Computed values

[r2SCAN+rVV10] C7H2Ag2O6 in C2/c: energy above hull (E_hull) = 276 meV atom⁻¹, atomisation energy per atom = 5.35 eV per atom, D_calc = 3.71 g/cc
[MACE-MPA-0 (machine-learned potential)] Co-W-Al compound Co2WAl3 in P-4m2: lowest zone-center optical phonon frequency (negative if imaginary) = 139.4 1/cm
[r2SCAN with HSE06 band edges] Ca3(PO4)2 in R-3m, Li on Ca's site, site 6c at 0 0 0.2 (remark: further charges may be stable): acceptor ionization energy (0/1−) = 1.31 eV, (0/1−) CTL below the CBM = 6.17 eV
[HSE06] Cl2Cu2FrI in P21/m: theoretical bandgap energy = 3.42 eV
[PET-OMat-S (machine-learned potential)] cobalt phosphoselenide in P21/c, (100) surface, 11.1 Å thin film: specific surface energy = 0.51 J/m^2
[HSE06] calcium molybdenum oxide Ca3MoO6 in P21/c: theoretical bandgap energy = 3.80 eV
[r2SCAN shifted to the HSE06 gap] copper magnesium oxide Cu2MgO4 in Pbcm: index of refraction for a-polarized light (589 nm) = 2.74, refractive index along the b axis at 589 nm = 3.62, c-axis refractive index at 589 nm = 3.97
[r2SCAN] LaAu3Sn2 in Immm: average volume per atom = 23.5 Å^3/atom
[PBEsol+DMFT at 600 K] KNb2O9RuSr2 in P2/m, double counting: following, bands: pbesol, kelvin: 600: spectral weight on magnetic ions normalised to the total at the poorer edge of the DMFT energy gap, assigned 0 if there is no gap or a broad band sets it = 0.00 %
[PBEsol] Ni-Co-In compound Ni2Co3In3 in P-62m, in the Pd2Co3In3 lattice: density of electronic states g(E) within roughly 0.2 eV on either side of the Fermi level = 1.258 states/eV per atom, near-EF spin polarization = -66.03 %, largest atomic spin magnetic moment = 1.396 μB
[r2SCAN+rVV10] SeSr2Te in R-3m, at T = 300 K: median mean free path of heat-carrying phonons = 28 nm, median heat-carrier speed = 1.9 km s⁻¹, median relaxation time of heat-carrying phonons = 13 ps
[r2SCAN] scandium indium sulfide Sc3InS in Pm-3m: scandium electric field gradient (Vzz) = -5.84 ×10²¹ V/m², η of the EFG at Sc = 0.00, Sc quadrupolar coupling constant CQ (absolute value) = 31.1 MHz, highest zero-field quadrupole resonance frequency of the Sc nuclei = 6.66 MHz, indium electric field gradient (Vzz) = 0.00 ×10²¹ V/m², sulfur electric field gradient (Vzz) = 0.00 ×10²¹ V/m²